Within r2SCAN+rVV10 shifted to the HSE06 gap, LiAl(NH2)4 (P21/c) is found to have an onset of direct absorption at 1 per μm of 5.06 eV, a calculated onset above band gap of 0.05 eV, an onset of direct absorption at 10 per μm of 6.51 eV, a direct absorption at 589 nm of 0.00 per μm and an efficiency of an ideal solar cell 0.5 μm thick by direct absorption of 0.0 %.
Within r2SCAN with HSE06 band edges, the hydrogen interstitial in GeAt4O12 (P-1) (Δμ from equilibrium with the host's decomposition products) is found to have a formation energy with Fermi level at valence band top (charge +1) of -1.55 eV, a formation energy with Fermi level at valence band top (charge 0) of 0.65 eV and a formation energy with Fermi level at valence band top (charge -1) of 3.12 eV.
Pd2Ag2Bi (C2/m) was studied in DFT-r2SCAN, where its field gradient Vzz (Pd) equals 3.52 ×10²¹ V/m², its field gradient's asymmetry (Pd) equals 0.97, its quadrupole coupling size (Pd) equals 56.2 MHz, its highest NQR line (Pd) equals 14.9 MHz, its field gradient Vzz (Ag) equals 3.21 ×10²¹ V/m² and its field gradient's asymmetry (Ag) equals 0.17.
delafossite AgAlO2 (R-3m) was studied in DFT-r2SCAN, where its density equals 6.30 g/cm³, its energy above competing phases equals -59 meV/atom and its cohesive energy equals 5.21 eV/atom.